First-principles data

Fe3Mn9Y (C2/m) was studied in r²SCAN, where its site moments (Y) equals -0.06 μB.

Rh3CoSc4 (P4/mmm) was studied in r²SCAN, where its site moments (Co) equals 1.24 μB.

Within r²SCAN, Ni2Rh2IrPt2 (C2/m) is found to have a site moments (Ni) of 1.00 μB, a site moments (Rh) of 0.62 μB, a site moments (Ir) of 0.64 μB and a site moments (Pt) of 0.22 μB.

Within r2SCAN+rVV10, TiU3Rb3S8 (R-3m) is found to have a site moments (U) of 2.27 μB and a site moments (Ti) of 1.08 μB.

Mn8Si (Fmm2) was studied in r²SCAN, where its site moments (Si) equals -0.06 μB.

Within r²SCAN, ZrRhLi4O6 (C2) is found to have a site moments (Rh) of 0.53 μB.

Nb2TaTi8 (C2/m) was studied in r²SCAN, where its site moments (Ta) equals 0.22 μB.

MnMoSc2 (P4mm) was studied in r²SCAN, where its site moments (Mo) equals -0.94 μB and its site moments (Mn) equals 2.98 μB.

Within r²SCAN, VMo5Cr4 (P4/mmm) is found to have a site moments (V) of 0.41 μB.

Within r²SCAN, HfFeGe (I4/mmm) is found to have a site moments (Hf) of -0.05 μB and a site moments (Fe) of 2.77 μB.

Within r²SCAN, ReLiKF6 (P-31c) is found to have a site moments (Re) of 1.49 μB and a site moments (F) of 0.07 μB.

YbPtC2O6 (P-1) was studied in r²SCAN, where its site moments (Yb) equals 0.29 μB and its site moments (Pt) equals -0.17 μB.

Rh4Ag3SrO12 (Im-3) was studied in r²SCAN, where its site moments (Rh) equals 0.11 μB.

AmK2Cl6 (P21/c) was studied in r2SCAN+rVV10, where its site moments (Am) equals 5.08 μB.

Within r2SCAN+U, Cu2CoFe3(PO4)6 (P1) is found to have a site moments (Co) of -3.03 μB.

Ag3GeBr2F6 (C2/m) was studied in r²SCAN, where its site moments (Br) equals 0.10 μB.

Co2FeMn (Imm2) was studied in r²SCAN, where its site moments (Mn) equals 3.36 μB and its site moments (Fe) equals 3.01 μB.

CuZn(SeO3)2 (P21/c) was studied in r2SCAN+U, where its site moments (Cu) equals 0.72 μB.

Ga2Ir2CoCrTi2 (P-4m2) was studied in r²SCAN, where its site moments (Ti) equals -0.11 μB, its site moments (Cr) equals 2.70 μB and its site moments (Co) equals -1.60 μB.

Within r2SCAN+rVV10, PuU2Cs2Te6 (C2/m) is found to have a site moments (U) of 2.48 μB and a site moments (Pu) of 4.97 μB.

Ag5HfMg4 (P4/mmm) was studied in r²SCAN, where its site moments (Hf) equals 0.37 μB.

Within r2SCAN+rVV10, C24H34CoN2O10 (P-1) is found to have a site moments (Co) of 2.59 μB.

Within r²SCAN, Ir5Mn2Cr (Pbam) is found to have a site moments (Cr) of -2.77 μB and a site moments (Mn) of 3.23 μB.

Within r²SCAN, AlCo2ZrY (Imm2) is found to have a site moments (Y) of -0.13 μB, a site moments (Zr) of -0.30 μB and a site moments (Co) of 1.06 μB.